Calculated properties

InGaS₃ (P6₁)
functional: r2SCAN
volume of the unit cell: 716.6 Å³
number of formula units Z: 6
volume per atom: 23.89 Å³